Calculated properties

TaRhPt in Imm2 by r2SCAN => real relative permittivity (n² − k²) at 633 nm 6.9, imaginary dielectric function ε_2(633 nm) 19
In0.625Ga0.375P0.1875Sb0.8125/In0.25Al0.75Sb heterojunction on a (001) GaSb substrate by HSE06 + spin-orbit coupling => E_c(second layer) - E_c(first layer) 0.747 eV, E_v(first layer) - E_v(second layer) 0.215 eV, calculated energy gap of the first layer 0.301 eV, calculated energy gap of the second layer 1.262 eV
CaGeN2 in No. 29 by r2SCAN => maximum thickness-extensional electromechanical coupling k_t² 0.2 %, largest d_33 over all crystal orientations 1.5 pC/N, largest e_33 over all crystal orientations 0.27 C m⁻², largest thin-film transverse piezoelectric coefficient e31,f 0.47 C m⁻², maximum longitudinal piezoelectric voltage coefficient 13.6 mV m/N, max. harvester FoM e31,f²/ε 1.8 GPa
AuZn on β-Ga2O3(001) by r2SCAN with HSE06 band edges (remark: this method failed its lab check) => E_c − E_F at the interface 1.23 eV, E_F − E_v at the interface 2.96 eV
YIr2(110) (Fd-3m)/antimony trisulfide (101) (Pnma) stack, lattice match 2 by r2SCAN+rVV10 (remark: this method failed a lab check: work of separation) => work of separation W_sep 2.30 J/m^2
La2YMg6 in No. 191, (11-20) slab, terminated by 3 Mg, with La2Y beneath by r2SCAN => tensile surface stress τ averaged over in-plane directions 0.8 N/m
CaZn3 in Pnma by r2SCAN (remark: metallic, and in good metals electrons carry most of the heat) => bulk/shear modulus ratio 2.04, longitudinal speed of sound 4.19 km s⁻¹, shear wave velocity 2.28 km s⁻¹, average sound speed v_avg 2.54 km s⁻¹, θ_Debye 285 K, κ_min 0.69 W m⁻¹ K⁻¹
MnPtZn4 in No. 65 by r2SCAN => Mn spin moment magnitude (with SOC) 3.92 μ_B
Y4SbTe3 in No. 166 by r2SCAN => cell volume per atom 29.5 A^3/atom
CaLaAgTe3 in No. 11, silver vacancy defect (Vac_Ag), in the growth that favours it most by r2SCAN+rVV10 with HSE06 band edges => formation energy (charge 0, Fermi level at VBM) 1.12 eV, formation energy (charge -1, Fermi level at VBM) 1.15 eV
Sr3Pd2 in No. 148 by r2SCAN => average atomic basin volume of strontium from Bader analysis 24.4 Å3, average atomic basin volume of palladium from Bader analysis 40.5 Å3
α-N in No. 205, -3.6% uniaxial strain along [110] by HSE06+D3(BJ) (remark: doubtful) => m_h* (harmonic average over directions) 7.485 m0
Sr2Cu(SeO3)3 in P-1 by r2SCAN+U => calculated band gap E_g 1.48 eV
WO2 in No. 88 by r2SCAN => density of electronic states g(E) within roughly 0.4 eV on either side of the Fermi level 0.200 states/eV per atom, maximum zone-centre vibrational frequency of the computational cell 791.6 cm⁻¹
Y6Bi5Sb in No. 12 by r2SCAN+rVV10 => average atomic basin volume of yttrium from Bader analysis 17.3 Å3, average atomic basin volume of bismuth from Bader analysis 44.6 Å3, average atomic basin volume of antimony from Bader analysis 43.5 Å3
hexagonal SrNiO3 in No. 194, XPS Ni 2p3/2 signal by HSE06 => BE relative to the VBM 852.98 eV